DFT results

GeNbSi₃W (Amm2)
functional: PET-OMAD-S (machine-learned potential)
unit cell volume (Z = 2): 170.9 Å³

H₂PbS (Cm)
functional: LDA
unit cell volume: 148.2 Å³
number of atoms in the cell: 8

GaIn₅N₆ (Cm)
functional: PET-OMAD-S (machine-learned potential)
unit cell volume (Z = 2): 355.1 Å³

Mn₃Zn₁₁ (Cmmm)
functional: r2SCAN
cell volume: 388.4 Å³
number of formula units Z: 2

K2NiF4-type MoO₄Sr₂
functional: PET-OMat-S (machine-learned potential)
conventional cell volume (14 atoms): 208.9 Å³
volume per atom: 14.92 Å³

Ga₄O₉V₂ (P3̄c1)
functional: r2SCAN+U
unit-cell volume (30 atoms): 295.8 Å³
volume per atom: 9.860 Å³

Cu₃Sr (P6₃/mmc)
functional: r2SCAN
unit-cell volume: 157.8 Å³
number of atoms in the cell: 8
volume per atom: 19.73 Å³

AlCGaO (Pmm2)
functional: AM05
unit cell volume (Z = 1): 46.64 Å³

orthorhombic perovskite O₃ScTb
functional: r2SCAN+D4
cell volume: 244.6 Å³
number of formula units Z: 4

BeLiSb (P6₃mc)
functional: r2SCAN
unit cell volume: 101.5 Å³
number of formula units Z: 2

AgAuCo₂In₂ (P6̄m2)
functional: PET-OMat-S (machine-learned potential)
remark: not the ground state
volume of the conventional unit cell (Z = 1): 103.6 Å³

CNTaTi (P3m1)
functional: PBE
unit cell volume: 43.79 Å³
number of formula units Z: 1